Calculated properties

crystal & space group & functional & mean nearest-neighbour (NN) distance of palladium for a coordination number of 12 [Å] & mean nearest-neighbour (NN) distance of silver for a coordination number of 12 [Å] \\
\hline
Co8AgPd & C2/m & DFT (PBEsol) & 2.618 & 2.622 \\